DFT results

r2SCAN meta-GGA run on BeSiP2 (I-42d) finished: atomic volume = 17 Å3/atom
r2SCAN meta-GGA run on WMoPt3 (C2/m) finished: DOS at EF with SOC = 0.64 per eV per atom
r2SCAN meta-GGA run on HfZr2NbO (P4/mmm) finished: hafnium 5d occupation number per atom = 2.8, occupied Hf 5d band center relative to the Fermi level = -2.16 eV, zirconium 4d occupation number per atom = 2.9, occupied Zr 4d band center relative to the Fermi level = -1.96 eV, niobium 4d occupation number per atom = 4.3, occupied Nb 4d band center relative to the Fermi level = -1.54 eV
r2SCAN+rVV10 run on Pm-3m FeCo(110) on Pm-3m LaMg(110) finished: interface separation energy = 2.99 J/m², minimum distance across the interface d_min = 2.61 Å, work function of FeCo minus that of LaMg = 1.66 eV
PET-MAD-S 1.6 (machine-learned potential) run on Ti3NbRu4 (Pmmm) finished: enthalpy of formation = -0.7 eV/atom
PET-OMat-S (machine-learned potential) run on MgPdAu6 (I4/mmm) finished: G_VRH = 22.05 GPa, Young's modulus E in the Hill approximation = 62.44 GPa, elastic stiffness c11 = 146.9 GPa, elastic stiffness c12 = 115.9 GPa, elastic stiffness c13 = 112.5 GPa, elastic stiffness c33 = 138.1 GPa
r2SCAN meta-GGA run on Sc2Ni6Si (C2/m) finished: computed Eg = 0.0 eV
r2SCAN+rVV10 run on Hg4MnTe5 (I-4) finished: me* in the ab plane = 0.047 mₑ, electron effective mass me* along the c direction = 0.049 mₑ
r2SCAN meta-GGA run on Y2RuPdAl4 (Amm2) finished: ε2^inter(3 eV) = 13, ε2^inter(5 eV) = 7.3
r2SCAN+U shifted to the HSE06 gap run on Na2Co(AsO4)(CO3) (P21/m) finished: n(0) = 1.74, electronic contribution to the dielectric constant = 3.01, n at 589 nm = 1.77, long-wavelength refractive-index anisotropy = 0.128, 589 nm birefringence = 0.138, νd = 26
r2SCAN meta-GGA run on RbIn4I5(100) surface (I4/m), 10.9 Å thin film finished: CBM depth below vacuum = 2.5 eV
r2SCAN meta-GGA run on Ca2Ag3Ge2 (C2/m) finished: silver 4d occupation number per atom = 9.8, occupied Ag 4d band center relative to the Fermi level = -5.07 eV, germanium 4s occupation number per atom = 1.7, occupied Ge 4s band center relative to the Fermi level = -8.37 eV, germanium 4p occupation number per atom = 3.6, occupied Ge 4p band center relative to the Fermi level = -2.43 eV
r2SCAN meta-GGA run on Mg2Cd2Zn2Se5S (C2) finished: average high-frequency dielectric constant = 5.485, polarization-averaged long-wavelength refractive index = 2.342
r2SCAN meta-GGA run on SrCaNi4Ge2 (P-6m2) finished: abs(CQ) for Ca = 3.53 MHz, highest ν_NQR(Ca) = 0.756 MHz, zz component of the Ge electric-field-gradient tensor in its principal axis system = 13.7 ×10²¹ V/m², Ge-site field-gradient asymmetry parameter = 0.00, abs(CQ) for Ge = 65.1 MHz, highest ν_NQR(Ge) = 10.9 MHz
EAM (force field) run on D022 TaAl3 (I4/mmm) finished: lowest optical phonon frequency at Γ (imaginary shown as negative) = 111.5 cm-1
MACE-MPA-0 (machine-learned potential) run on Pt6AgAu (P4/mmm), m/n superlattice, m = 1, n = 1 finished: bulk modulus B0 = 197 GPa
r2SCAN meta-GGA run on Ca16GaAl23O52 (I-4) finished: theoretical density = 2.63 g/cc, ΔE vs. competing phases = 40 meV/atom, E_coh = 6.14 eV/atom
B3LYP run on MgCdTe2 (Pmc21) finished: computed minimum vertical band gap = 2.690 eV
r2SCAN+rVV10 with HSE06 band edges run on AgScP2S6 (P-31c), Cl on S's site finished: 0–0 transition energy for electron capture starting from charge state +1 = 1.49 eV, configuration-coordinate crossing-point barrier for electron capture by the +1 charge state = 0.08 eV
DFT (PBEsol) run on Mg2Be4Se3Te3 (P3m1) finished: elastic stiffness c13 = 30.95 GPa, elastic stiffness c33 = 123.5 GPa, elastic stiffness c44 = 17.87 GPa, isotropic Poisson ratio (VRH) = 0.300, polycrystalline longitudinal sound velocity = 4.567 km/s, polycrystalline transverse sound velocity = 2.440 km/s
r2SCAN shifted to the HSE06 gap run on MnCr2Se4 (Fd-3m) finished: n(0) = 2.99, electronic contribution to the dielectric constant = 8.95, n at 589 nm = 3.85, absorption threshold for vertical transitions at α = 1 μm⁻¹ = 1.94 eV, computed absorption onset relative to the band gap = 0.88 eV, absorption threshold for vertical transitions at α = 10 μm⁻¹ = 2.11 eV
DFT (PBEsol) run on MgScZr (P3m1) finished: enthalpy of formation = 0.0 eV/atom
HSE06 hybrid DFT run on rutile TiO2 (P42/mnm), (Va_Ti + H_i) complex (remark: sensitive to the host's soft mode; the host may rearrange around v_Ti–H_i(0)) finished: metastable E(0/1−) - E_VBM = 1.18 eV, metastable E_CBM - E(0/1−) = 2.20 eV
optB88-vdW run on Au4AgSn3 (Pmm2) (remark: doubtful: it relaxed to a cell whose proportions differ from the given one's by over 8%) finished: atomic volume = 23 Å3/atom
DFT (PBEsol) run on MgRh2CoC (P4/mmm) finished: enthalpy of formation = -0.2 eV/atom
HSE06+D3 run on IrSF (P3m1), at 6 gigapascals finished: atomic volume = 14 Å3/atom
r2SCAN+D4 run on monoclinic NbTe2 finished: exfoliation energy normalised by in-plane area = 23.7 meV Å⁻², non-dispersion part of the exfoliation energy = 10.28 meV Å⁻²
HSE06 hybrid DFT run on gahnite (ZnAl2O4), Bi substituting for Al, 1 in 8 finished: length of lattice vector a = 8.276 Å, average distance from the dopant site to its 6 nearest neighbors = 2.263 Å, volume change per atom = 7.314 %
r2SCAN+DMFT at 600 K with a fixed double counting run on TiMoAs2 (Pmc21) finished: spectral weight on magnetic ions normalised to the total at the poorer edge of the DMFT energy gap, assigned 0 if there is no gap or a broad band sets it = 0.00 %
r2SCAN meta-GGA run on Cs4B9S9(001) surface (P-1), Cs-terminated, with S beneath finished: directionally averaged tensile surface stress = -0.1 N/m
r2SCAN meta-GGA run on Zn4Si2O7(OH)2·H2O (Imm2) (remark: signs depend on the cell's orientation) finished: SHG coefficient d33 = 0.69 pm/V, SHG coefficient d32 = -0.23 pm/V, SHG coefficient d31 = 0.04 pm/V
rev-vdW-DF2 run on Zn3PdAg (C2/c), at 5 gigapascals finished: average DOS within approximately ±0.2 eV of the Fermi level = 0.278 states/eV per atom